formula  space group  method  result
HfZr<sub>2</sub>Se<sub>6</sub>  P-31m, #162  r²SCAN+rVV10  unit cell volume (9 atoms) 229.4 Å³
B2 IrAl  Pm-3m, #221  GGA-PBE  unit cell volume 27.48 Å³; number of atoms in the cell 2
monoclinic ScOF  P2<sub>1</sub>/c, #14  r²SCAN  volume of the unit cell (Z = 4) 138.4 Å³
YGa<sub>3</sub>N<sub>4</sub>  P3m1, #156  PET-OMat-S (machine-learned potential)  unit cell volume (8 atoms) 106.7 Å³; volume per atom 13.34 Å³
GaThTaO<sub>6</sub>  Cm, #8  r²SCAN  volume of the conventional unit cell 241.0 Å³; number of atoms in the cell 18; volume per atom 13.39 Å³
SrZn3O4  I-42m  HSE  volume of the conventional unit cell 217.9 Å³; number of formula units Z 2
zinc-blende InN  -  GGA-PBE  cell volume V 128.9 Å³; number of atoms in the cell 8
Ba2PtGa  R3m  r²SCAN+rVV10  unit cell volume (hexagonal axes, Z = 3) 448.2 Å³; volume per atom 37.35 Å³
SnSi<sub>4</sub>Ge<sub>2</sub>C<sub>3</sub>  Cm, #8  r²SCAN  volume of the unit cell 302.3 Å³; number of atoms in the cell 20
AuSbCl<sub>2</sub>I<sub>2</sub>  P3m1, #156  PBE+D3(BJ)  unit-cell volume (6 atoms) 176.5 Å³; volume per atom 29.41 Å³
A15 Nb<sub>3</sub>Ge  -  MACE-MPA-0 (machine-learned potential)  unit cell volume (8 atoms) 136.6 Å³; volume per atom 17.07 Å³
PtNiGe  P3m1  GGA-PBE  conventional cell volume 87.93 Å³; number of atoms in the cell 6